Calculated properties

Co2N2Sr in Ibam, No. 72 was studied in r2SCAN meta-GGA, where its shortest Co–N bond length equals 1.76 Å and its shortest Sr–N bond length equals 2.78 Å.
Within HSE06 hybrid DFT, Se substituting for Si at the Er3Si5(0001)/Si(111) interface (1.3·10¹⁴ at./cm²) (remark: a coarse k-mesh; this method puts another site lower; a lone dopant may differ; an idealized interface; the same calculation in r2SCAN failed its lab check) is found to have a change in n-type Schottky barrier height (doped − undoped) of -0.02 eV.